Computed values

[r²SCAN+rVV10] Ba2PdCuSb2 [P-6m2]: minimum copper–antimony bond distance d_min = 2.64 angstrom, minimum palladium–antimony bond distance d_min = 2.64 angstrom, minimum barium–palladium bond distance d_min = 3.56 angstrom
[r²SCAN+rVV10] monoclinic Ag2CdP2S6 [C2/c]: minimum phosphorus–sulfur bond distance d_min = 2.03 angstrom, minimum silver–sulfur bond distance d_min = 2.47 angstrom, minimum cadmium–sulfur bond distance d_min = 2.66 angstrom
[r²SCAN] monoclinic Mg4Rh2In3 [C2/m]: minimum magnesium–rhodium bond distance d_min = 2.70 angstrom, minimum rhodium–indium bond distance d_min = 2.76 angstrom
[r²SCAN] monoclinic LiVO2F2 [P21/c]: minimum vanadium–oxygen bond distance d_min = 1.61 angstrom, minimum vanadium–fluorine bond distance d_min = 1.86 angstrom, minimum lithium–fluorine bond distance d_min = 1.90 angstrom
[r²SCAN] monoclinic HgPu(PO4)2 [C2/m]: minimum phosphorus–oxygen bond distance d_min = 1.53 angstrom, minimum mercury–oxygen bond distance d_min = 2.01 angstrom, minimum plutonium–oxygen bond distance d_min = 2.20 angstrom
[r²SCAN+rVV10] monoclinic Cs2Ag3Br5 [C2/m]: minimum silver–bromine bond distance d_min = 2.68 angstrom, minimum cesium–bromine bond distance d_min = 3.53 angstrom
[r²SCAN] Y2PtZn16 [R3m]: distance between nearest zinc atoms = 2.52 angstrom, minimum platinum–zinc bond distance d_min = 2.63 angstrom, minimum yttrium–platinum bond distance d_min = 3.04 angstrom, minimum yttrium–zinc bond distance d_min = 3.07 angstrom
[r²SCAN] tetragonal Mg5Ag4Bi [P4/mmm]: minimum magnesium–silver bond distance d_min = 2.86 angstrom, minimum magnesium–bismuth bond distance d_min = 3.33 angstrom
[r²SCAN] Ag5SiO4 [Pnnm]: minimum silicon–oxygen bond distance d_min = 1.64 angstrom, minimum silver–oxygen bond distance d_min = 2.30 angstrom
[r²SCAN+U] orthorhombic KMgMoF6 [Imma]: minimum magnesium–fluorine bond distance d_min = 1.89 angstrom, minimum molybdenum–fluorine bond distance d_min = 2.06 angstrom, minimum potassium–fluorine bond distance d_min = 2.63 angstrom
[r²SCAN] orthorhombic NiPd8Al2 [Immm]: minimum palladium–aluminum bond distance d_min = 2.56 angstrom, minimum nickel–palladium bond distance d_min = 2.61 angstrom
[r²SCAN] Cs8Ag2HgO [P-1]: distance between nearest silver atoms = 2.83 angstrom, minimum cesium–oxygen bond distance d_min = 2.84 angstrom, minimum cesium–mercury bond distance d_min = 3.64 angstrom, minimum cesium–silver bond distance d_min = 3.80 angstrom
[r²SCAN+rVV10] monoclinic LiCaAcSe3 [P21/m]: minimum lithium–selenium bond distance d_min = 2.49 angstrom, minimum calcium–selenium bond distance d_min = 2.93 angstrom, minimum actinium–selenium bond distance d_min = 3.11 angstrom
[r²SCAN] RhPt6Ag [P4/mmm]: distance between nearest platinum atoms = 2.76 angstrom, minimum rhodium–platinum bond distance d_min = 2.76 angstrom, minimum platinum–silver bond distance d_min = 2.79 angstrom
[r²SCAN] orthorhombic MnRuSi [Pnma]: minimum ruthenium–silicon bond distance d_min = 2.34 angstrom, minimum manganese–silicon bond distance d_min = 2.64 angstrom
[r²SCAN+U] monoclinic Ac2CdMnO6 [C2/m]: minimum manganese–oxygen bond distance d_min = 1.91 angstrom, minimum cadmium–oxygen bond distance d_min = 2.24 angstrom, minimum actinium–oxygen bond distance d_min = 2.50 angstrom
[r²SCAN] monoclinic Sr2PdAl2 [C2/c]: minimum palladium–aluminum bond distance d_min = 2.52 angstrom, minimum strontium–palladium bond distance d_min = 3.17 angstrom
[r²SCAN+rVV10] tetragonal LaSnSb2 [P4/nmm]: distance between nearest antimony atoms = 3.14 angstrom, distance between nearest tin atoms = 3.14 angstrom, minimum lanthanum–antimony bond distance d_min = 3.23 angstrom
[r²SCAN] rhombohedral ScNbAs2 [R3m]: minimum niobium–arsenic bond distance d_min = 2.62 angstrom, minimum scandium–arsenic bond distance d_min = 2.65 angstrom
[r²SCAN+rVV10] trigonal K3Ag2PdBr9 [P-3m1]: minimum palladium–bromine bond distance d_min = 2.54 angstrom, minimum silver–bromine bond distance d_min = 2.66 angstrom, minimum potassium–bromine bond distance d_min = 3.58 angstrom
[r²SCAN+U] spinel magnesium chromite: minimum magnesium–oxygen bond distance d_min = 1.97 angstrom, minimum chromium–oxygen bond distance d_min = 2.00 angstrom
[r²SCAN] Pd2AgBi2 [Immm]: minimum palladium–silver bond distance d_min = 2.71 angstrom, minimum palladium–bismuth bond distance d_min = 2.96 angstrom
[r²SCAN] Bi2TiO5 [Cmc21]: minimum titanium–oxygen bond distance d_min = 1.79 angstrom, minimum bismuth–oxygen bond distance d_min = 2.15 angstrom
[r²SCAN] monoclinic Hf3CoIn [P21/m]: minimum hafnium–cobalt bond distance d_min = 2.56 angstrom, minimum hafnium–indium bond distance d_min = 3.02 angstrom
[r²SCAN] Hf3Rh2Pd [P4/mmm]: minimum hafnium–rhodium bond distance d_min = 2.81 angstrom, minimum hafnium–palladium bond distance d_min = 2.87 angstrom
[r²SCAN] triclinic silver(II) pyrosulfate (AgS2O7) [P-1]: minimum sulfur–oxygen bond distance d_min = 1.42 angstrom, minimum silver–oxygen bond distance d_min = 2.15 angstrom
[r²SCAN] monoclinic Mg6Zn5In [P2/m]: minimum magnesium–zinc bond distance d_min = 2.80 angstrom, minimum magnesium–indium bond distance d_min = 2.96 angstrom
[r²SCAN] MnPdAu [Cm]: minimum manganese–palladium bond distance d_min = 2.69 angstrom, minimum manganese–gold bond distance d_min = 2.77 angstrom
[r²SCAN+U] rhombohedral K6NpO6 [R-3]: minimum neptunium–oxygen bond distance d_min = 2.10 angstrom, minimum potassium–oxygen bond distance d_min = 2.62 angstrom
[r²SCAN] rhombohedral K2Ti(BO3)2 [R-3m]: minimum boron–oxygen bond distance d_min = 1.38 angstrom, minimum titanium–oxygen bond distance d_min = 1.96 angstrom, minimum potassium–oxygen bond distance d_min = 2.74 angstrom
[r²SCAN] hexagonal LaRh2Ir3 [P6/mmm]: minimum rhodium–iridium bond distance d_min = 2.65 angstrom, minimum lanthanum–rhodium bond distance d_min = 3.06 angstrom
[r²SCAN] Fr2Tl3Sb [C2/c]: minimum thallium–antimony bond distance d_min = 3.07 angstrom, minimum francium–thallium bond distance d_min = 4.00 angstrom